DFT results

At the DFT (r2SCAN) level, amorphous Ni60B40 (remark: a learned potential made the glass) shows a harmonic heat capacity (500 K) of 0.576 J/(g K) and a harmonic heat capacity (600 K) of 0.591 J/(g K).

According to r2SCAN+rVV10, amorphous Sb42Ge23Te35 (remark: a learned potential made the glass) has a harmonic heat capacity (100 K) of 0.178 J/(g K), a harmonic heat capacity (150 K) of 0.199 J/(g K), a harmonic heat capacity (200 K) of 0.208 J/(g K), a harmonic heat capacity (250 K) of 0.213 J/(g K), a harmonic heat capacity (300 K) of 0.215 J/(g K) and a harmonic heat capacity (400 K) of 0.218 J/(g K).

According to r2SCAN+rVV10, a-Si0.4Al0.25Ge0.22B0.13O1.81 (remark: a learned potential made the glass; the cells have voids) has a harmonic heat capacity (500 K) of 0.872 J/(g K) and a harmonic heat capacity (600 K) of 0.925 J/(g K).